Simulation summary

Compound, Space group, Theory, Sommerfeld coefficient [mJ/(mol K²)]
B3Cr2Y2, C2/m, PBEsol+DMFT, 13.125